Mn<sub>2</sub>FeNi<sub>6</sub>Ir<sub>3</sub> (P-3m1, No. 164) was studied in r2SCAN meta-GGA, where its bulk modulus B<sub>0</sub> equals 227 GPa. Within r2SCAN meta-GGA, AgTaS<sub>2</sub> (P6<sub>3</sub>/mmc, No. 194) is found to have a bulk modulus B<sub>0</sub> of 103 GPa. Within r²SCAN+U, NiAu2GeO4 (P2/m) is found to have a bulk modulus B<sub>0</sub> of 174 GPa. Within r2SCAN meta-GGA, CaY2SnC (P4/mmm) is found to have a bulk modulus B<sub>0</sub> of 75 GPa. Within r2SCAN meta-GGA, Y<sub>3</sub>ScO<sub>6</sub> (R-3, No. 148) is found to have a bulk modulus B<sub>0</sub> of 157 GPa. HfSnO<sub>3</sub> (R3m, No. 160) was studied in r2SCAN meta-GGA, where its bulk modulus B<sub>0</sub> equals 130 GPa. Ti<sub>3</sub>GaN (P4/mbm, No. 127) was studied in r2SCAN meta-GGA, where its bulk modulus B<sub>0</sub> equals 175 GPa. Ga<sub>4</sub>As<sub>2</sub>O<sub>9</sub> (Pbam, No. 55) was studied in r2SCAN meta-GGA, where its bulk modulus B<sub>0</sub> equals 107 GPa. CdSn<sub>2</sub>ZnO<sub>4</sub> (Pm, No. 6) was studied in DFT (PBEsol), where its bulk modulus B<sub>0</sub> equals 62 GPa. Within PET-OMat-S+D3(BJ) (machine-learned potential), Y<sub>2</sub>ScH<sub>3</sub>I<sub>6</sub> (Cm, No. 8) is found to have a bulk modulus B<sub>0</sub> of 31 GPa. ilmenite-type zinc metastannate was studied in r2SCAN meta-GGA, where its bulk modulus B<sub>0</sub> equals 170 GPa. Within r²SCAN+D3(BJ), ReSTe (P6<sub>3</sub>mc, No. 186) is found to have a bulk modulus B<sub>0</sub> of 49 GPa.